Calculated properties

- TaFeCoPt (Pmmm): DFT-r2SCAN magnetisation 0.42 T, spin polarisation at Fermi level -79 %
- Ba3Ir2Zn (P21/c): DFT-r2SCAN mean Bader charge (Ba) 1.11 e, mean Bader charge (Ir) -1.50 e, mean Bader charge (Zn) -0.33 e
- FeAl3 (P42/mnm), Fe vacancy (VFe): r2SCAN with HSE06 band edges unpaired electrons (charge 0) 0.00, unpaired electrons (charge -1) 1
- ZrTa2Rh (P4mm): DFT-r2SCAN (remark: metallic, and in good metals electrons carry most of the heat) bulk over shear modulus 3.07, longitudinal sound speed 4.55 km/s, transverse sound speed 2.17 km/s, mean sound speed 2.44 km/s, Debye temperature 278 K, minimum lattice thermal conductivity 0.73 W/(m K)
- Fe10CoPd (C2/m), -1% uniaxial strain along [010]: DFT-r2SCAN lattice constant a 8.277 Å, lattice constant b 5.692 Å, lattice constant c 6.473 Å, density 8.322 g/cm³, mean distance to the nearest neighbour 2.464 Å, shortest distance from Fe to its first shell of neighbours 2.439 Å
- Na3Cu2O4 (P21/c): r2SCAN shifted to the HSE06 gap refractive index at 589 nm (at 5° from c) 1.73, refractive index at 589 nm (nearly perpendicular to the bc plane) 2.38, refractive index at 589 nm (along b) 3.03
- ordered GaAs0.5Sb0.5 (P3m1): PET-OMAD-S (machine-learned potential) bulk modulus 52 GPa
- LaAs2 (P21/m): DFT-r2SCAN lowest optical phonon at the zone centre (negative if imaginary) -36.53 cm⁻¹
- PdTiO4 (I41md), F incorporated on the O sublattice (FO), on the 8b lattice site at 0, 0.3, 0.5: r2SCAN with HSE06 band edges (remark: further charges may be stable) unpaired electrons (charge +1) 0.00, unpaired electrons (charge 0) 1
- HfMn2Pt9 (P-3m1): DFT-PBEsol (remark: without LO-TO splitting) highest zone-center phonon frequency 208 cm-1
- R-3m Bi4Se3(0001) on Pm-3m ZrRu(100): r2SCAN+rVV10 work of separation 2.85 J/m², shortest distance across 2.61 Å, contact potential 0.858 eV
- Cd2HgZnSe4 (Cm): DFT-HSE06 lowest optical phonon at the zone centre (negative if imaginary) 29.20 cm⁻¹
- Ba2MgPd4In3 (P-4m2): DFT-r2SCAN nearest neighbours (Pd–In) 2.71 Å, nearest neighbours (Mg–Pd) 2.74 Å, nearest neighbours (Ba–Pd) 3.49 Å
- AgCuCdSiSe4 (I-4), Cd antisite on the Ag site (CdAg): r2SCAN with HSE06 band edges transition level above valence band (+1/0) 1.36 eV, transition level below conduction band (+1/0) 0.01 eV
- rhombohedral Ba2NF(01-12) with an orthorhombic YF3(101) overlayer, fit 2: r2SCAN+rVV10 work of separation 0.967 J/m², shortest distance across 2.09 Å, interface dipole 1.71 eV
- F-43m AlAs(110) on F-43m AlP(110): r2SCAN+rVV10 with HSE06 band edges valence offset (film less substrate) 0.72 eV
- 3R-NbS2: r2SCAN+D4 exfoliation energy 17.9 meV/Å², exfoliation energy without the dispersion term 5.05 meV/Å²
- Sc4C2BiSb (P-6m2): DFT-r2SCAN field gradient Vzz (C) 0.47 ×10²¹ V/m², field gradient's asymmetry (C) 0.00, field gradient Vzz (Bi) -79.6 ×10²¹ V/m², field gradient's asymmetry (Bi) 0.00, quadrupole coupling size (Bi) 812 MHz, highest NQR line (Bi) 135 MHz
- VMn3Sn2C2 (P3m1): DFT-PBEsol lowest optical phonon at the zone centre (negative if imaginary) 76.56 cm⁻¹
- YFeAl2 (Cmcm): r2SCAN + spin-orbit coupling magnetic anisotropy constant 0.41 MJ/m³, magnetic anisotropy energy 0.19 meV per magnetic atom, magnetic anisotropy field 3.1 T, magnetic hardness parameter 2.15, bound on the energy product 22 kJ/m³, spin magnetisation 0.34 T
- ZrNb3C4 (Cmmm), neutral C vacancy (VC), C-rich conditions: DFT-r2SCAN formation energy 0.23 eV
- HoNiAl4 (Cmcm): DFT-r2SCAN volume 16.9 Å³/atom
- vacancy-ordered double perovskite Rb2SeBr6 (Fm-3m), P = 4 GPa: DFT-PBEsol mean electron effective mass 0.23 m_e
- LaHfAu2Ga2 (P-6m2): DFT-r2SCAN field gradient Vzz (Ga) 7.49 ×10²¹ V/m², field gradient's asymmetry (Ga) 0.00, quadrupole coupling size (Ga) 31.0 MHz, highest NQR line (Ga) 15.5 MHz